Within DFT-r2SCAN, IrSn2 (Fm-3m) is found to have a highest phonon frequency of 180 cm-1, a mean phonon frequency of 121 cm-1, a Debye temperature of the mean phonon frequency of 233 K, a widest phonon gap of 0 cm-1, a zero point energy of 22.5 meV/atom and an isochoric specific heat at 298 K of 0.169 J/(g K). Within DFT-HSE06, Rb2MnP4O12 (P2_1/c) is found to have a sizes of the largest moments within atomic spheres (Mn) of 4.31 μB. Within DFT-HSE06, an Y-on-Ta antisite (Y_Ta) in M'-yttrium tantalate (remark: further charges may be stable) is found to have a transition level above valence band (0/-1) of 1.12 eV, a transition level below conduction band (0/-1) of 4.56 eV, a transition level above valence band (-1/-2) of 1.41 eV and a transition level below conduction band (-1/-2) of 4.27 eV. Within DFT-r2SCAN, CrMnSi2 (P2_1) is found to have a share of the positive part of the expansion at 300 K that modes with a negative Grüneisen parameter cancel, by r2SCAN of 0.00 % and a mean linear thermal expansion at 300 K in the full quasi-harmonic approximation by r2SCAN of 9.1 10⁻⁶/K. Within DFT-r2SCAN, Y3C2Sb (P63/mmc) is found to have a permittivity at 633 nm (ε1) of 4.1 and a permittivity at 633 nm (ε2) of 13. Within DFT-r2SCAN, BiMgTi(PO4)3 (R3c) is found to have a computed band gap of 2.13 eV. Within DFT-r2SCAN, LaCuZnGe2 (I-4m2) is found to have a density of 7.30 g/cm³. Within PBE0, a vacancy of Ge next to a vacancy of O in α-quartz GeO2 (P3121) (remark: the host may rearrange around v_Ge–v_O(0); v_Ge–v_O(0) may not be converged; v_Ge–v_O can rearrange into a lower defect; v_Ge can rearrange into a lower defect) is found to have a binding energy (positive if they attract) (v_Ge(0) + v_O(0) → v_Ge–v_O(0)) of 3.81 eV. CuAsBrCl6 (P1) was studied in r²SCAN+rVV10 shifted to the HSE06 gap, where its refractive index at long wavelengths equals 2.02, its electronic permittivity equals 4.08, its refractive index at 589 nm equals 2.23, its birefringence at long wavelengths equals 0.449, its birefringence at 589 nm equals 0.573 and its onset of direct absorption at 1 per μm equals 2.32 eV. Within r²SCAN+rVV10, NbHSeS (R3m) is found to have a quadrupole coupling size (S) of 3.79 MHz and a highest NQR line (S) of 1.90 MHz. Fe2Pd (Fd-3m) was studied in DFT-r2SCAN, where its volume equals 13.1 Å³ per atom. Ca8CuN2 (C2/m) was studied in DFT-r2SCAN, where its mean Bader charge (Ca) equals 1.13 e, its mean Bader charge (Cu) equals -2.00 e and its mean Bader charge (N) equals -2.12 e. BaZn2P2 (P-3m1) was studied in r²SCAN + SOC, where its valence spin splitting equals 0.00 meV, its valence spin splitting coefficient α equals 0.00 eV Å, its conduction spin splitting equals 0.00 meV and its conduction spin splitting coefficient α equals 0.00 eV Å. Within DFT-PBEsol, CoNi4Fe3 (Cmm2) is found to have a formation energy of -0.01 eV per atom. Within r²SCAN+U, TlIn2NpI6 (R3) is found to have a field gradient Vzz (Tl) of 2.81 ×10²¹ V/m² and a field gradient's asymmetry (Tl) of 0.00. SrYAgSe3 (Cmcm) was studied in r²SCAN+rVV10 and r²SCAN, where its electron Frohlich coupling equals 1.89, its electron polaron binding equals 45 meV, its electron polaron mass equals 1.0 m_e, its hole Frohlich coupling equals 1.72, its hole polaron binding equals 41 meV and its hole polaron mass equals 0.86 m_e. La3PdIn5 (P-62m) was studied in DFT-r2SCAN, where its states at the Fermi level equals 0.40 per eV per atom. Within rev-vdW-DF2, rutile cobalt(II) fluoride is found to have an isotropic shear modulus of 33.0 GPa, an isotropic Young's modulus of 89.9 GPa, an isotropic Poisson's ratio of 0.363, an elastic constant C11 of 124 GPa, an elastic constant C12 of 104 GPa and an elastic constant C13 of 88.7 GPa. Experiment gives CoF2 (P42/mnm) a shear modulus of 37.71 GPa (rutile, 298 K, Hill average from single-crystal elastic constants, ultrasonic pulse) and a Poisson's ratio of 0.347 (rutile, 298 K, Hill average from single-crystal elastic constants, ultrasonic pulse). Zr6PdBi2 (P-62m) was studied in DFT-r2SCAN, where its shear modulus equals 58.5 GPa, its Young's modulus equals 150 GPa, its Poisson ratio equals 0.28, its density equals 8.69 g/cm³, its hydrostatic bulk modulus equals 113 GPa and its universal anisotropy index equals 0.13. LiVP (P4/nmm) was studied in DFT-r2SCAN, where its density equals 3.31 g/cm³, its energy above competing phases equals 78 meV/atom, its cohesive energy equals 4.00 eV/atom and its states at Fermi level equals 0.04 per eV per atom. Sr2IBrF2 (P4mm) was studied in r²SCAN shifted to the HSE06 gap + SOC, where its refractive index at 589 nm (across c) equals 1.87 and its refractive index at 589 nm (along c) equals 1.83. Within DFT-r2SCAN, amorphous Ca70Zr20Mg5P5 (remark: a learned potential made the glass; the alloy has partly unmixed; this method failed its lab check) is found to have a total thermal conductivity (100 K) of 2.27 W/(m K), a total thermal conductivity (150 K) of 3.26 W/(m K), a total thermal conductivity (200 K) of 4.24 W/(m K), a total thermal conductivity (250 K) of 5.21 W/(m K), a total thermal conductivity (400 K) of 8.11 W/(m K) and a total thermal conductivity (500 K) of 10.0 W/(m K). Fe5Co2 (P-1) was studied in DFT-r2SCAN, where its nearest neighbours (Fe–Co) equals 2.44 Å. Within DFT-r2SCAN, ordered ScAs0.25P0.75 (Cmmm) is found to have a permittivity at 633 nm (ε1) of 8.0 and a permittivity at 633 nm (ε2) of 14.